DFT results

Q: What does DFT (PBEsol) give for Sc2ZnN (P63/mmc, No. 194) (wavelength: 633, thickness: 10)?
A: The a* (redness/greenness) is -5, the b* component in CIE L*a*b* color space is 1, the chroma in the L*a*b* color space is 5, the solar absorptance α_s (flat surface) is 45 %, the luminous transmittance in daylight (10 nm film) is 44 % and the width of the energy window where the principal components of Re ε differ in sign is 0.00 eV.